Q: What does PBE give for ordered In0.5Ga0.5Bi [R3m]?
A: The volume of the unit cell (hexagonal axes, 12 atoms) is 442.5 Å³.

Task: estimate the PET-OMat-S (machine-learned potential) result for CaSc2Rh3 [P4/mmm].
Answer: volume of the unit cell 107.5 Å³ and number of atoms in the cell 6

Q: What does PBE give for Hf5CoSn3 [P6_3/mcm]?
A: The volume of the unit cell (Z = 2) is 369.9 Å³.

Q: What does HSE06 give for YGa2AlN4 [Pmm2]?
A: The volume of the unit cell (8 atoms) is 99.95 Å³.

Q: What does PET-OMat-S (machine-learned potential) give for Li4AsCl [R-3m]?
A: The volume of the unit cell (hexagonal axes, 18 atoms) is 353.5 Å³ and the volume per atom is 19.64 Å³.

Q: What does PET-MAD-S 1.6 (machine-learned potential) give for NaLiPo2Se2S2 [F222]?
A: The volume of the unit cell is 791.2 Å³ and the number of formula units Z is 4.

Q: What does PET-OMat-S (machine-learned potential) give for HgAg6Cl8 [Fm-3m]?
A: The volume of the unit cell (60 atoms) is 1414 Å³.

Q: What does EAM (force field) give for Co6CuAg [Pmm2]?
A: The volume of the unit cell is 96.58 Å³ and the number of formula units Z is 1.

Task: estimate the PBEsol result for FeTlAl [I4mm].
Answer: volume of the unit cell (6 atoms) 97.29 Å³

Q: What does r²SCAN give for Ga3B4P7 [I-4m2]?
A: The volume of the unit cell (28 atoms) is 421.2 Å³ and the volume per atom is 15.04 Å³.

Task: estimate the r²SCAN+D3(BJ) result for TeSe2 [C2].
Answer: volume of the unit cell (6 atoms) 173.2 Å³

Q: What does PET-MAD-S 1.6 (machine-learned potential) give for BaSb2O6 (barium metaantimonate) [P-31m]?
A: The volume of the unit cell (9 atoms) is 142.9 Å³.